Calculated properties

According to r2SCAN shifted to the HSE06 gap, Sr3In2Ge3O12 (Ia-3d) has a photon energy at which the direct absorption coefficient reaches 10 μm⁻¹ of 5.39 eV, an α at 589 nm (direct transitions only) of 0.00 per μm and a limiting efficiency of a 0.5-micrometre-thick solar cell based on the direct absorption spectrum of 0.0 %.
According to r2SCAN+rVV10 shifted to the HSE06 gap, In2TaBr8 (P-1) has a photon energy at which the direct absorption coefficient reaches 10 μm⁻¹ of 1.23 eV and a limiting efficiency of a 0.5-micrometre-thick solar cell based on the direct absorption spectrum of 27.6 %.